Computed values

compound & symmetry & case & method & remark & (+/0) charge transition level above the VBM [eV] \\
\hline
β-Si3N4 & P63/m & B on Si's site next to B on Si's site & r2SCAN meta-GGA & the host may rearrange around B_Si–B_Si(+1); the host may rearrange around B_Si–B_Si(0) & 0.04 \\